Computed values

BaZrZn4 (P6/mmm) was studied in DFT-r2SCAN, where its abs(CQ) for Zr equals 4.02 MHz, its highest pure quadrupole resonance frequency of zirconium equals 1.21 MHz, its EFG Vzz (Zn) equals 6.06 ×10²¹ V/m², its quadrupole asymmetry parameter for zinc equals 0.00, its abs(CQ) for Zn equals 17.9 MHz and its highest pure quadrupole resonance frequency of zinc equals 5.36 MHz. the calcium rhodium antimonide CaRhSb2 (P4/nmm, No. 129) was studied in DFT-r2SCAN, where its volume scaling exponent of the magnetic moment equals 5.58 and its bulk modulus −V(∂P/∂V) equals 51.1 GPa. Within r2SCAN+SOC, Na substituting for Sr in SrRuIr2Ga4 (R-3m) (1 in 4) is found to have a DOS near EF (about ±0.4 eV) of 0.380 states/eV per atom. Zn8Ga2Al (C2/m) was studied in DFT-r2SCAN, where its bulk elastic modulus equals 72 GPa.